Q: What does DFT (PBEsol) give for Hf₃Mn₂GaN (Fd3̄m, No. 227)?
A: The cell volume V (112 atoms) is 1605 Å³ and the volume per atom is 14.33 Å³.

Q: What does DFT (r2SCAN) give for Ba₂CaSe (P4/nmm, No. 129)?
A: The cell volume V is 362.6 Å³, the number of atoms in the cell is 8 and the volume per atom is 45.33 Å³.

Task: estimate the Stillinger-Weber (force field) result for Zn₅SeTe₄ (I4̄m2, No. 119).
Answer: cell volume V 544.4 Å³ and number of atoms in the cell 20

Q: What does DFT (r2SCAN) give for HfZr2As2 (P4/mbm)?
A: The cell volume V is 191.6 Å³ and the number of formula units Z is 2.

Q: What does DFT (PBEsol) give for PbNb₂GaSb₂ (P4̄m2, No. 115)?
A: The cell volume V (6 atoms) is 122.6 Å³.

Q: What does DFT (PBEsol) give for RuCuNb₂ (P4/mmm, No. 123)?
A: The cell volume V (Z = 1) is 60.54 Å³ and the volume per atom is 15.14 Å³.

Q: What does DFT (PBEsol) give for CdGeAsP (I2₁2₁2₁, No. 24)?
A: The cell volume V (Z = 4) is 376.2 Å³ and the volume per atom is 23.51 Å³.

Task: estimate the SevenNet-0 (machine-learned potential) result for ilmenite CdSnO3 (R-3).
Answer: cell volume V (hexagonal axes) 407.9 Å³, number of atoms in the cell 30 and volume per atom 13.60 Å³

Task: estimate the DFT (r2SCAN) result for Cu2BeSnSe4 (I-4).
Answer: cell volume V (Z = 2) 344.6 Å³

Q: What does DFT (r2SCAN) give for Y₂Ru₃Cu (R3̄m, No. 166)?
A: The cell volume V (hexagonal axes) is 311.8 Å³ and the number of atoms in the cell is 18.

Task: estimate the PET-OMat-S+D3(BJ) (machine-learned potential) result for indium monotelluride (C2/m, No. 12).
Answer: cell volume V 243.8 Å³ and number of formula units Z 4

Task: estimate the DFT (r2SCAN) result for ScTi₃C₃N (P4/nmm, No. 129).
Answer: cell volume V (32 atoms) 334.1 Å³

Q: What does DFT (r2SCAN) give for TiNiZn₂ (Fm3̄m, No. 225)?
A: The cell volume V (Z = 4) is 209.8 Å³ and the volume per atom is 13.11 Å³.

Task: estimate the DFT (PBE) result for Ba₃Zn₃As₂TeO₁₄ (P321, No. 150).
Answer: cell volume V (Z = 1) 361.9 Å³

Task: estimate the PET-OMat-S+D3(BJ) (machine-learned potential) result for alpha-cristobalite germanium dioxide.
Answer: cell volume V 175.1 Å³ and number of atoms in the cell 12

Q: What does r²SCAN+rVV10 give for Rb₄K₂BiAs (P6̄m2, No. 187)?
A: The cell volume V (8 atoms) is 350.2 Å³ and the volume per atom is 43.78 Å³.

Q: What does DFT (r2SCAN) give for CaMgHg₂As₂ (P1, No. 1)?
A: The cell volume V (Z = 1) is 149.0 Å³.

Q: What does PET-MAD-S 1.6 (machine-learned potential) give for Sn3ZnN2 (P63/mmc)?
A: The cell volume V is 198.1 Å³, the number of atoms in the cell is 12 and the volume per atom is 16.51 Å³.

Q: What does DFT (r2SCAN) give for Nb4MnGaSi2 (I4/mcm)?
A: The cell volume V is 498.2 Å³, the number of formula units Z is 4 and the volume per atom is 15.57 Å³.

Q: What does DFT (r2SCAN) give for CrSi2-type tantalum digermanide?
A: The cell volume V is 144.3 Å³ and the number of atoms in the cell is 9.

Task: estimate the GFN1-xTB (tight binding) result for clausthalite (lead selenide).
Answer: cell volume V (8 atoms) 208.0 Å³ and volume per atom 26.00 Å³

Task: estimate the SevenNet-l3i5 (machine-learned potential) result for HfZrWNb₂N₅ (Imm2, No. 44).
Answer: cell volume V 226.2 Å³ and number of formula units Z 2

Task: estimate the vdW-DF-C09 result for CrBr2 (P42/mnm).
Answer: cell volume V 146.8 Å³ and number of atoms in the cell 6

Q: What does DFT (PBE) give for LaIrB (I41md)?
A: The cell volume V is 218.5 Å³ and the number of atoms in the cell is 12.

Q: What does rigid-ion Morse (force field) give for calcium magnesium oxide (P4/nmm, No. 129)?
A: The cell volume V is 104.4 Å³ and the number of atoms in the cell is 8.

Q: What does r²SCAN+U give for Fe4Mo2O9 (P-1)?
A: The cell volume V is 324.0 Å³, the number of atoms in the cell is 30 and the volume per atom is 10.80 Å³.

Task: estimate the hybrid DFT (HSE06) result for strontium selenate (P2₁/c, No. 14).
Answer: cell volume V 355.0 Å³ and number of formula units Z 4

Task: estimate the SevenNet-0 (machine-learned potential) result for BaSrAg₂Se₃ (Cm, No. 8).
Answer: cell volume V (28 atoms) 780.7 Å³ and volume per atom 27.88 Å³

Q: What does DFT (PBEsol) give for face-centered cubic nickel?
A: The cell volume V (4 atoms) is 41.68 Å³ and the volume per atom is 10.42 Å³.

Q: What does DFT (r2SCAN) give for Ta3Mo (Immm)?
A: The cell volume V is 138.9 Å³ and the number of atoms in the cell is 8.

Q: What does DFT (r2SCAN) give for CaBe₈C₃N₂ (P3̄m1, No. 164)?
A: The cell volume V is 105.8 Å³, the number of formula units Z is 1 and the volume per atom is 7.560 Å³.

Q: What does DFT (LDA) give for PdRh₂Zn (I4̄m2, No. 119)?
A: The cell volume V is 106.7 Å³ and the number of atoms in the cell is 8.